{"compound": "CdO", "space_group": "Fm-3m", "method": "r²SCAN", "specific heat at 300 K [J/(g K)]": 0.353}